DFT results

| formula | space group | theory | result |
|---|---|---|---|
| NdNi2Sb2 | P4/nmm | PET-OMat-S (machine-learned potential) | unit cell volume (10 atoms) 200.3 Å³; volume per atom 20.03 Å³ |
| CoPt3 | Cmmm | DFT-r2SCAN | cell volume V 116.4 Å³; number of formula units Z 2 |
| ZrCo2Sn | I4/mmm | BEEF-vdW | unit cell volume (Z = 2) 125.3 Å³ |
| BaYCuSe3 | P21/m | DFT-r2SCAN | volume of the conventional unit cell 326.1 Å³; number of formula units Z 2 |
| InAu2Sb | P1 | PET-OMAD-S (machine-learned potential) | unit-cell volume (Z = 1) 85.02 Å³ |
| MgGe2SnO5 | P3m1 | rVV10 | unit cell volume (Z = 1) 135.6 Å³ |
| NaCoTiO4 | P21/m | DFT-r2SCAN | unit-cell volume 318.4 Å³; number of atoms in the cell 28 |
| Mg5Si | P4/nmm | DFT-r2SCAN | unit cell volume 528.5 Å³; number of formula units Z 4 |
| V2SiMoC4 | P3m1 | PET-OMat-S (machine-learned potential) | conventional cell volume 92.93 Å³; number of atoms in the cell 8 |
| Fe2Ni9As | P4/mmm | MACE-MPA-0 (machine-learned potential) | volume of the conventional unit cell 135.8 Å³; number of formula units Z 1; volume per atom 11.31 Å³ |
| DyBO3 | R-3c | DFT-r2SCAN | unit cell volume (hexagonal axes, Z = 6) 355.5 Å³ |
| IrPd | P-6m2 | DFT-PBEsol | conventional cell volume 28.58 Å³; number of formula units Z 1 |
| Zn2SnSeS3 | Cm | r2SCAN+SOC | unit cell volume (Z = 2) 327.0 Å³; volume per atom 23.35 Å³ |
| Ca4PTaS8 | C2/m | DFT-PBE | volume of the conventional unit cell 641.5 Å³; number of formula units Z 2 |
| CaAu2Ge2 | I4/mmm | r2SCAN-L | volume of the unit cell (Z = 2) 209.2 Å³ |
| Sc3Au2Zn3 | P-62m | r2SCAN+SOC | volume of the conventional unit cell 150.1 Å³; number of atoms in the cell 8 |
| AuCuSn2 | Pnnm | PET-OMat-S (machine-learned potential) | cell volume 174.1 Å³; number of atoms in the cell 8 |
| W6AlGe | Pm-3 | DFT-PBEsol | unit cell volume 121.2 Å³; number of atoms in the cell 8; volume per atom 15.15 Å³ |
| Si4H8N2S2 | C2/c | rVV10 | unit-cell volume 881.6 Å³; number of atoms in the cell 64 |
| HfNbB2 | Pmn21 | DFT-r2SCAN | unit cell volume 97.12 Å³; number of formula units Z 2 |
| Ti4Pd2Si3Ge | Amm2 | DFT-r2SCAN | volume of the unit cell 299.2 Å³; number of formula units Z 2 |
| Hg2Zn3S3Se2 | R3m | DFT (LDA) | volume of the unit cell (hexagonal axes) 666.0 Å³; number of formula units Z 3; volume per atom 22.20 Å³ |
| Ca2Au3Al4Si2 | Cmmm | DFT-r2SCAN | unit cell volume (22 atoms) 429.7 Å³ |
| Nb2Se3 | P21/m | DFT-PBE | unit-cell volume (Z = 2) 205.1 Å³ |